Formula & Space group & System & Functional & Result \\
\hline
LaAuO3 & P21/m, monoclinic & at a temperature of 600 K & r²SCAN & median MFP of heat-carrying phonons 25 nm; v_median of heat-carrying phonons 2.1 km s⁻¹; κ-weighted median phonon relaxation time 11 ps \\
NbVO4 & C2/m, monoclinic & - & r²SCAN+U & TMF 39 K; ΘCW -26 K \\